First-principles data

r2SCAN predicts that SrSi$_2$ (space group P4$_3$32) has a mean linear thermal expansion coefficient at 300 K of 11.13 10⁻⁶/K, a mean Grüneisen parameter at 300 K of 1.339, a heat capacity at constant pressure at 300 K of 68.49 J/(mol K) and an entropy at 298.15 K of 90.00 J/(mol K).
r2SCAN gives Ga$_2$WTa$_2$ (space group P4/mbm) an energy above hull of 42 meV/atom, a cohesive energy of 6.13 eV/atom, a states at Fermi level of 0.27 per eV per atom, an unenhanced Sommerfeld coefficient of 3.20 mJ/(mol K²), a density of 14.32 g/cm³ and a formation energy with spin-orbit coupling of -0.226 eV/atom.